crystal; symmetry; method; result
MgSc3Fe2; P4/mmm; SevenNet-0 (machine-learned potential); volume of the unit cell (Z = 1) 108.8 Å³
Hf5ZrO6; P-6; DFT (PBEsol); "volume of the unit cell 147.8 Å³; number of formula units Z 1"
GaAl2PAs2; P3m1; DFT (PBE); "volume of the unit cell 136.0 Å³; number of atoms in the cell 6; volume per atom 22.66 Å³"
Mg5Pt2Ag; Pbam; DFT (r2SCAN); "volume of the unit cell (Z = 2) 274.6 Å³; volume per atom 17.16 Å³"
HfTi3O8; Pm; DFT (PBE); "volume of the unit cell 214.0 Å³; number of formula units Z 1"
Gd3SbO7; Cmcm; PBE+U; "volume of the unit cell (44 atoms) 620.8 Å³; volume per atom 14.11 Å³"
YPd2Sb2; P4/nmm; DFT (r2SCAN); "volume of the unit cell (10 atoms) 220.8 Å³; volume per atom 22.08 Å³"
Zn2PI; P3m1; DFT (PBE); "volume of the unit cell 111.6 Å³; number of atoms in the cell 4"
Zr4RuAlC2; P-6m2; MS1; volume of the unit cell (Z = 1) 131.9 Å³
La3BiO6; Ibca; DFT (r2SCAN); "volume of the unit cell 1447 Å³; number of atoms in the cell 80"
Ga2Al2S2TeSe3; P1; DFT (r2SCAN); "volume of the unit cell 255.4 Å³; number of formula units Z 1"
Mg2SeTe; I-42d; hybrid DFT (HSE06); "volume of the unit cell 477.4 Å³; number of atoms in the cell 16"
PbLuBi3Si3O13; P6_3; DFT (r2SCAN); volume of the unit cell (Z = 2) 572.5 Å³
Al3GaN2As2; Amm2; DFT (PBEsol); "volume of the unit cell 252.4 Å³; number of formula units Z 2"
BiAl4Se5; P1; r2SCAN+rVV10; volume of the unit cell (20 atoms) 520.4 Å³
Hf3ZrO; C2/c; DFT (r2SCAN); volume of the unit cell (Z = 4) 369.4 Å³